First-principles data

* Ag3CuCl4 (silver copper chloride) (space group #31), (1 1 0)-oriented surface: r2SCAN+rVV10 surface ionization potential 6.1 eV